[PBEsol] ordered InP0.4Sb0.6 [Immm], (010) facet, 11.5 Å film: density of states within about 0.2 eV of the Fermi level = 0.349 states/eV per atom
[r2SCAN+rVV10] cubic RuSi(110)/cubic ZnS(110): work of separation = 1.18 J/m², shortest distance across = 2.12 Å, interface dipole = 0.331 eV
[HISS] Pt4Au [I4/m], (100) facet, 9.4 Å film: density of states within about 0.2 eV of the Fermi level = 0.923 states/eV per atom
[r²SCAN] LaZn2 [Imma]: highest phonon energy = 22 meV
[r²SCAN] Sn6S2SeTe3 [C2/m], (010) surface, 12.9 Å film: surface energy = 0.1 J/m2
[PET-MAD-S 1.6 (machine-learned potential)] Cu2HgPbTe4 [I-42m]: volume = 31 Å³/atom
[r2SCAN+rVV10] tetragonal MnPd(001)/face-centered cubic Au(110), fit 2: work of separation = 3.32 J/m², shortest distance across = 2.65 Å, contact potential = -0.657 eV
[PBEsol] Cd3SeSTe [C2221]: volume = 29 Å³/atom
[r²SCAN] NaEuAs2O7 [C2]: formation energy = -2.0 eV/atom
[r2SCAN+rVV10 shifted to the HSE06 gap] Na5CeS4 [Immm]: onset of direct absorption at 1 per μm = 4.06 eV, calculated onset above band gap = 0.74 eV, onset of direct absorption at 10 per μm = 5.67 eV, direct absorption at 589 nm = 0.00 per μm, efficiency of an ideal solar cell 0.5 μm thick by direct absorption = 0.4 %
[r²SCAN] NbNi [Fd-3m]: density = 8.84 g/cm³, energy above competing phases = 88 meV/atom, cohesive energy = 5.67 eV/atom, states at Fermi level = 0.94 per eV per atom
[r²SCAN] Mg2TiIr3 [Cmmm]: unscreened plasma energy of free electrons = 5.60 eV, least unscreened plasma energy over polarisations = 5.33 eV, lowest plasmon = 16.81 eV, sunlight absorbed by an opaque piece = 43 %, daylight through a 10 nm film = 24 %, width of hyperbolic range = 0.00 eV